{"formula": "TiNbC2", "sg": "P4/mmm", "xc": "r2SCAN", "plasma frequency along the a axis [eV]": 6.0, "Drude plasma energy ħω_p in the c direction [eV]": 6.2}
{"formula": "ZnIn2Se2S2", "sg": "P1", "case": "interstitial H", "xc": "r2SCAN+rVV10 with HSE06 band edges", "transition level (+/−) above Ev [eV]": 1.91, "transition level (+/−) below Ec [eV]": 0.27}
{"formula": "tetragonal Rh₃MgSr₂As₄", "sg": "P4̄m2", "xc": "r2SCAN", "computed band gap [eV]": 0.0}
{"formula": "monoclinic YSmNa₂Te₄", "sg": "P2/m", "xc": "r2SCAN+rVV10 shifted to the HSE06 gap", "remark": "4f levels left out", "computed absorption edge offset above Eg [eV]": 1.01, "E_onset (direct absorption, α = 10/μm) [eV]": 2.85, "direct absorption coefficient at 589 nm [per μm]": 0.081, "photovoltaic efficiency limit of a 0.5 μm film from direct optical transitions [%]": 6.9}
{"formula": "monoclinic La₆AsTe₅", "sg": "C2/m", "xc": "r2SCAN+rVV10", "K0 [GPa]": 61}
{"formula": "orthorhombic Ga₈Cu₃Ni₂", "sg": "Cmmm", "xc": "r2SCAN", "ΔEf [eV atom⁻¹]": -0.2}
{"formula": "C6H6O4", "sg": "P21/m", "xc": "HSE06", "computed band gap [eV]": 5.7}
{"formula": "monoclinic B₄N₂AsP", "sg": "Pm", "case": "P = 4.5 GPa", "xc": "r2SCAN", "a-axis length [Å]": 4.784, "b-axis lattice constant [Å]": 2.909, "c-axis lattice parameter [Å]": 5.119, "mass density [g/cc]": 4.130, "average distance from each atom to its closest neighbor [Å]": 1.684, "minimum first-shell distance around As [Å]": 1.934}
{"formula": "monoclinic Pd₂Rh₃Ti₄", "sg": "C2/m", "xc": "r2SCAN", "ε2^inter(3 eV)": 24, "ε2^inter(5 eV)": 11}
{"formula": "orthorhombic In₂AuIr", "sg": "Pmmm", "xc": "PBEsol", "average volume per atom [Å³/atom]": 18}
{"formula": "La3SbO7", "sg": "Cmcm", "case": "(001) surface, ending in La2O3 over 2 O, from the bulk band edges", "xc": "HSE06", "CBM depth below vacuum [eV]": 0.3}
{"formula": "RhSn", "sg": "Pnma", "xc": "r2SCAN", "computed Eg (with SOC) [eV]": 0.00}
{"formula": "glassy Te-Ge-Sb (20 at.% Ge and 13 at.% Sb, balance Te)", "xc": "r2SCAN+rVV10", "remark": "a learned potential made the glass; this method failed its lab check; its conductivities tend to be low", "κAF at 300 K [W/(m·K)]": 0.156, "thermal diffusivity at 300 K [mm²/s]": 0.131}
{"formula": "Hf2Ge", "sg": "I4/mcm", "xc": "optB88-vdW", "DOS near EF (about ±0.2 eV) [states/eV per atom]": 0.356}
{"formula": "monoclinic Nb₂RaFr₂O₇", "sg": "C2/m", "xc": "r2SCAN", "stiffness coefficient c44 [GPa]": 23.9, "stiffness coefficient c55 [GPa]": 23.5, "stiffness coefficient c66 [GPa]": 8.5, "stiffness coefficient c15 [GPa]": -3.1, "stiffness coefficient c25 [GPa]": 0.2, "stiffness coefficient c35 [GPa]": 0.1}
{"formula": "tetragonal ADA (H₆AsNO₄)", "case": "sulfur substituting for nitrogen (S_N), substituted fraction x = 1/4", "xc": "EV93", "remark": "doubtful", "net spin magnetic moment per cell [μB]": 0.003}